With HSE06 with spin-orbit coupling, we obtain for PbSb2Te4 (R-3m) a bandgap calculated using HSE06 with SOC of 0.18 eV, an E$_{inv}$ (HSE06, negative for inverted bands) of -0.19 eV and a topological bandgap E$_{g}$,topo (HSE06) of 0.18 eV.